Formula; Symmetry; Case; Method; Remark; Result
tetragonal Na4 S4 Sn1; P-42_1c; -; DFT-r2SCAN; signs depend on the cell's orientation; "r41^ion 0.08 pm/V; r63^ion 0.28 pm/V"
orthorhombic Mn2 S4 Ti1; Imma; -; DFT-r2SCAN; may be too low, without LO-TO splitting; upper limit of the phonon spectrum 378 1/cm
rhombohedral O3 Pt2 Rb1; R-3m; -; DFT-r2SCAN; -; atomisation energy per atom including spin-orbit effects 4.11 eV per atom
Lu2CS; P63/mmc; -; DFT-PBEsol; -; lowest q = 0 optical phonon frequency ν_opt (minus sign if imaginary) 52.66 1/cm
Ti6ZnAs2; P-62m; -; DFT-HSE06; without LO-TO splitting; highest optical phonon frequency at Γ 335 1/cm
hexagonal ruthenium(10-11)/grossite calcium dialuminate (110) interface, fit 2; -; -; r2SCAN+rVV10 with HSE06 band edges; this method failed a lab check: a barrier's change between two metals on one substrate; "n-type SBH 2.32 eV; p-type SBH 3.56 eV"
monoclinic Cu1 S1 Sc1 Se1; C2/m; -; HSE06+SOC; -; "thermopower S (undoped, best-conducting direction, 900 K) 326 μV/K; thermopower S at 900 K (undoped, direction of second-highest electrical conductivity) -127 μV/K; thermopower S at 900 K (undoped, direction of third-highest electrical conductivity) 635 μV/K"
cubic lutetium monosulfide (100) on a cubic magnesium sulfide (100) substrate, fit 2; -; -; r2SCAN+rVV10; this method failed a lab check: work of separation; W_sep 0.439 J/m2
β-V2N; -; dilute Al impurity; DFT-r2SCAN; "it replaces V; with a chemical potential of -0.57 eV for the replaced atom"; solution energy relative to the elemental solute 0.69 eV
monoclinic In1 N3 Si1 Sn1; Cc; -; r2SCAN+rVV10; -; ΔHf -0.36 eV per atom
triclinic ordered Sn0.375Ge0.625Se0.125Te0.875; P1; Al at the Ge position (AlGe) (site 5 of 5), substituted fraction x = 1/10; DFT-r2SCAN; -; "lattice parameter a 4.248 angstrom; b-axis lattice constant 7.860 angstrom; unit-cell edge length c 14.14 angstrom; average distance from the impurity site to the 6 nearest atoms 2.962 angstrom; relative change in mean atomic volume -1.083 %"
monoclinic Cs1 I6 Ta1; C2/c; -; r2SCAN+rVV10; -; compression modulus 14 GPa